With HSE06 hybrid DFT, we obtain for Be on B's site in BaSbO(BO3) (Pnma) a (+1/-1) transition level above the valence band of 1.42 eV and a (+1/-1) transition level below the conduction band of 3.41 eV. With r2SCAN with HSE06 band edges, we obtain for the point defect C_O in Ag2Ti4O9 (silver titanium oxide) (C2/m) (Wyck. 4i, x/a = 0.48, y/b = 0, z/c = 0.14) a (+4/+2) transition level above the valence band of 1.36 eV, a (+4/+2) transition level below the conduction band of 1.82 eV, a (-1/-2) double acceptor level above the valence band of 2.04 eV and a (-1/-2) double acceptor level below the conduction band of 1.13 eV. With DD-RSH-CAM, we obtain for the point defect Br_Se in Ba2B4Se13 (P2_1/c) (on the 4e position, fractional coordinates 0.46, 0.23, 0.94) a (+1/0) donor level above the valence band of 1.15 eV, a (+1/0) donor level below the conduction band of 1.56 eV, a (0/-1) acceptor level above the valence band of 1.24 eV and a (0/-1) acceptor level below the conduction band of 1.47 eV. With r2SCAN with HSE06 band edges, we obtain for the point defect C_O in BaAl4O7 (barium aluminum oxide) (Pnma) (Wyckoff position 8d at (0.19, 0.53, 0.15)) a (-1/-2) double acceptor level above the valence band of 4.22 eV and a (-1/-2) double acceptor level below the conduction band of 1.81 eV. Calculations on the V_O–N_O pair in α-aluminium oxide with PBE0 (remark: at or just beyond a band edge in HSE06) yield a (-1/-3) transition level above the valence band of 8.61 eV and a (-1/-3) transition level below the conduction band of 0.24 eV. With HSE06 hybrid DFT, we obtain for the point defect V_S in Cu2Ga2TeS3 (C2) (on the 4c site with fractional coordinates (0.25, 0.28, 0.75)) (remark: further charges may be stable) a (0/-2) transition level above the valence band of 1.40 eV and a (0/-2) transition level below the conduction band of 0.37 eV. Calculations on the point defect V_Se in HgCd2Se3 (mercury cadmium selenide) (Cc) (4a (0.37, 0.42, 0.12)) with r2SCAN+rVV10 with HSE06 band edges (remark: further charges may be stable) yield a (+2/0) transition level above the valence band of 0.67 eV and a (+2/0) transition level below the conduction band of 0.27 eV. With r2SCAN with HSE06 band edges, we obtain for La vacancy in LaZnSbO (P4/nmm) a (0/-1) acceptor level above the valence band of 0.01 eV, a (0/-1) acceptor level below the conduction band of 0.57 eV, a (-1/-2) double acceptor level above the valence band of 0.05 eV, a (-1/-2) double acceptor level below the conduction band of 0.53 eV, a (-2/-3) triple acceptor level above the valence band of 0.11 eV and a (-2/-3) triple acceptor level below the conduction band of 0.47 eV. Calculations on the Zr_Hf–Lu_Hf pair in m-hafnium dioxide with HSE06 hybrid DFT yield a (+1/0) donor level above the valence band of 0.25 eV, a (+1/0) donor level below the conduction band of 5.44 eV, a (0/-1) acceptor level above the valence band of 0.47 eV and a (0/-1) acceptor level below the conduction band of 5.22 eV. Calculations on the point defect V_Sb in hexagonal GST-225 (P-3m1) with HSE06 hybrid DFT yield a (0/-1) acceptor level above the valence band of 0.00 eV, a (0/-1) acceptor level below the conduction band of 0.53 eV, a (-1/-2) double acceptor level above the valence band of 0.00 eV, a (-1/-2) double acceptor level below the conduction band of 0.53 eV, a (-2/-3) triple acceptor level above the valence band of 0.00 eV and a (-2/-3) triple acceptor level below the conduction band of 0.53 eV. With HSE06 hybrid DFT, we obtain for the point defect V_Cd in Mg2Cd2TeSe3 (C2) (remark: further charges may be stable) a (+2/0) transition level above the valence band of 0.78 eV, a (+2/0) transition level below the conduction band of 1.60 eV, a (0/-1) acceptor level above the valence band of 1.03 eV, a (0/-1) acceptor level below the conduction band of 1.36 eV, a (-1/-2) double acceptor level above the valence band of 1.25 eV and a (-1/-2) double acceptor level below the conduction band of 1.14 eV. With DD-RSH-CAM, we obtain for the point defect Zr_i in HfZr3O8 (hafnium zirconium oxide) (I-42m) (remark: further charges may be stable) a (+4/+2) transition level above the valence band of 4.30 eV, a (+4/+2) transition level below the conduction band of 2.52 eV, a (+2/+1) double donor level above the valence band of 4.88 eV, a (+2/+1) double donor level below the conduction band of 1.94 eV, a (+1/0) donor level above the valence band of 5.04 eV and a (+1/0) donor level below the conduction band of 1.78 eV. Calculations on Mg vacancy in Mg3WO6 (R-3) with r2SCAN with HSE06 band edges yield a (-1/-2) double acceptor level above the valence band of 2.03 eV and a (-1/-2) double acceptor level below the conduction band of 2.78 eV. Calculations on the point defect N_Ge in Al2GeSe (I-42d) with HSE06 hybrid DFT yield a (+1/-1) transition level above the valence band of 1.23 eV and a (+1/-1) transition level below the conduction band of 0.58 eV. Calculations on the point defect Li_Sr in Rb2SrThS4 (rubidium strontium thorium sulfide) (P2/m) with r2SCAN+rVV10 with HSE06 band edges yield a (+3/+1) transition level above the valence band of 0.31 eV, a (+3/+1) transition level below the conduction band of 2.90 eV, a (+1/0) donor level above the valence band of 0.88 eV, a (+1/0) donor level below the conduction band of 2.32 eV, a (0/-1) acceptor level above the valence band of 0.98 eV and a (0/-1) acceptor level below the conduction band of 2.22 eV. With r2SCAN with HSE06 band edges, we obtain for S on O's site in Li2W2O7 (P-1) (site 2i at 0.08 0.71 0.87) (remark: further charges may be stable) a (+4/+2) transition level above the valence band of 1.82 eV, a (+4/+2) transition level below the conduction band of 3.29 eV, a (+2/0) transition level above the valence band of 1.86 eV and a (+2/0) transition level below the conduction band of 3.25 eV.